* SrPd2Al2 (I4/mmm): r²SCAN heat of formation -0.75 eV/atom
* orthorhombic Ca3Ag4Sn4 (Immm): r²SCAN heat of formation -0.43 eV/atom
* cubic Ni5PtSe8 (F-43m): r²SCAN heat of formation -0.34 eV/atom
* cubic NbRuIrZn (F-43m): r²SCAN heat of formation -0.51 eV/atom
* rhombohedral GaAu2Sb (R-3m): LDA (remark: doubtful: it includes the strain energy of another functional's geometry) heat of formation -0.10 eV/atom
* tetragonal Cs2VBr5 (I4mm): r2SCAN+U+rVV10 heat of formation -1.55 eV/atom
* CsK2LiGe2Si2 (P212121): r²SCAN heat of formation -0.26 eV/atom
* rhombohedral CaPtAl4Ge2 (R-3m): PBEsol heat of formation -0.60 eV/atom